Within r²SCAN+rVV10, Cl6CuPt in C2/m, No. 12 is found to have an effective hole mass m_h parallel to [101] of 0.77 m_0 and an effective hole mass m_h parallel to [10−1] of 1.4 m_0.

S2SnSr in Cm, No. 8 was studied in r²SCAN+rVV10, where its hole effective mass along the b axis equals 0.12 m_0, its hole eff. mass (5° from [101]) equals 0.20 m_0 and its hole eff. mass (5° from [10−1]) equals 0.32 m_0.

GeO5Sc2 in C2/c, No. 15 was studied in r2SCAN, where its hole mass 2° off the c-axis equals 2.8 m_0, its hole effective mass along the b axis equals 28 m_0 and its m* of holes at 2° from the normal to (100) equals 29 m_0.

Within r²SCAN+U, F7KNi2Tl2 in I4/mmm, No. 139 is found to have a m* of holes parallel to the (001) plane of 1.3 m_0.

Cl4K3NO3Zn in Pnma, No. 62 was studied in r2SCAN, where its hole effective mass along a equals 2.4 m_0.

Co2Gd2O7Sr in P21, No. 4 was studied in r²SCAN+U, where its hole effective mass along the b axis equals 0.20 m_0 and its hole effective mass along a equals 0.29 m_0.

Within r²SCAN+rVV10, Sc(NH3)2Br3 in P-1 is found to have a hole eff. mass (4° from [1−11]) of 2.4 m_0 and a hole eff. mass (18° from [1−1−1]) of 7.4 m_0.

Within r²SCAN+rVV10, CmSI in R-3m is found to have a m* of holes parallel to the (001) plane of 1.5 m_0 and a c-axis hole mass m_h,c of 0.63 m_0.

MgS3Zr in P21/m, No. 11 was studied in r2SCAN, where its m_h* (⊥ ab plane) equals 0.48 m_0, its hole effective mass along a equals 1.4 m_0 and its hole effective mass along the b axis equals 1.6 m_0.

Within r2SCAN, IO6Pa in R-3, No. 148 is found to have a m* of holes parallel to the (001) plane of 3.4 m_0 and a c-axis hole mass m_h,c of 2.3 m_0.

Within r2SCAN, Ag2AlF8Pb in P-1, No. 2 is found to have a hole eff. mass (19° from [1−10]) of 3.3 m_0, a m* of holes at 24° from the normal to (100) of 3.4 m_0 and an effective mass of holes at 10° to the ab-plane normal of 12 m_0.

Within r2SCAN, F6KRbTe in P3, No. 143 is found to have a m* of holes parallel to the (001) plane of 8.9 m_0 and a c-axis hole mass m_h,c of 13 m_0.

Within r2SCAN, K2N6Re2Zr in C2/m, No. 12 is found to have a hole effective mass along the b axis of 1.1 m_0, a hole effective mass along a of 1.5 m_0 and a m_h* (⊥ ab plane) of 11 m_0.

Within r²SCAN+rVV10, (C4H8O2S2)(C4H6O4) in P-1, No. 2 is found to have an effective mass of holes at 3° to the a-axis of 4.4 m_0, an effective mass of holes at 3° to the ab-plane normal of 17 m_0 and a hole effective mass m_h* at 4° from the b* axis of 48 m_0.

AsLiSe2 in P1, No. 1 was studied in r2SCAN, where its effective mass of holes at 13° to the a-axis equals 0.29 m_0, its hole effective mass at 9° from the b axis equals 0.71 m_0 and its effective mass of holes at 16° to the ab-plane normal equals 1.9 m_0.

Ca6Se5 in C2/m, No. 12 was studied in r²SCAN+rVV10, where its hole eff. mass (2° from [101]) equals 1.5 m_0, its hole eff. mass (2° from [10−1]) equals 7.9 m_0 and its hole effective mass along the b axis equals 8.8 m_0.

As2Br6Cl3K3 in P-3m1, No. 164 was studied in r²SCAN+rVV10, where its m* of holes parallel to the (001) plane equals 2.0 m_0 and its c-axis hole mass m_h,c equals 0.51 m_0.

Ag2BaS2SiTe2 in C2, No. 5 was studied in r²SCAN+rVV10, where its m_h* (⊥ ab plane) equals 0.25 m_0, its hole effective mass along the b axis equals 0.35 m_0 and its hole effective mass along a equals 0.77 m_0.

Within r²SCAN+rVV10, CsYP2Se5S2 in C2 is found to have a m* of holes at 10° from the normal to (100) of 1.1 m_0, a hole effective mass along the b axis of 1.4 m_0 and a hole mass 10° off the c-axis of 4.4 m_0.

Within r²SCAN+rVV10, C16H10N4O4 in P-1, No. 2 is found to have an effective mass of holes at 3° to the a-axis of 4.9 m_0 and a hole eff. mass (17° from [111]) of 16 m_0.

Np3S8SnTl2 in R3m, No. 160 was studied in r²SCAN+rVV10, where its m* of holes parallel to the (001) plane equals 2.5 m_0 and its c-axis hole mass m_h,c equals 0.61 m_0.

AgBrO4Tc in C2/m, No. 12 was studied in r2SCAN, where its effective mass of holes at 14° to the ab-plane normal equals 1.2 m_0, its hole effective mass along the b axis equals 2.6 m_0 and its effective mass of holes at 14° to the a-axis equals 10 m_0.

Within r²SCAN+U+rVV10, Cs3I9Mo2 in P63/mmc, No. 194 is found to have a m* of holes parallel to the (001) plane of 2.0 m_0 and a c-axis hole mass m_h,c of 3.8 m_0.

Within r²SCAN+rVV10, MnS2 in P21/m is found to have a hole effective mass along a of 0.31 m_0, a hole effective mass along the b axis of 0.59 m_0 and a m_h* (⊥ ab plane) of 5.7 m_0.